Computed values

We ran DFT-r2SCAN on PdIn (C2/m) and found that its energy above the convex hull is 3 meV per atom, its cohesive energy E_c is 3.82 eV per atom, its density of states at the Fermi level is 0.34 per eV per atom, its bare electronic specific heat coefficient γ is 1.62 mJ/(mol K²) and its crystal density is 9.84 g/cc. We ran DFT-r2SCAN on Ca3Pd2Ag3 (P-62m, hexagonal) and found that its energy above the convex hull is 26 meV per atom, its cohesive energy E_c is 3.34 eV per atom, its density of states at the Fermi level is 0.37 per eV per atom, its bare electronic specific heat coefficient γ is 6.96 mJ/(mol K²) and its crystal density is 6.11 g/cc. When Ag3SiF8 (C222, orthorhombic) is calculated with DFT-r2SCAN, the energy above the convex hull is 63 meV per atom, the cohesive energy E_c is 3.81 eV per atom, the density of states at the Fermi level is 0.40 per eV per atom, the bare electronic specific heat coefficient γ is 11.4 mJ/(mol K²) and the crystal density is 4.27 g/cc. When Ca5MgAg6 (Immm) is calculated with DFT-r2SCAN, the energy above the convex hull is 40 meV per atom, the cohesive energy E_c is 2.70 eV per atom, the density of states at the Fermi level is 0.59 per eV per atom, the bare electronic specific heat coefficient γ is 16.8 mJ/(mol K²) and the crystal density is 5.05 g/cc.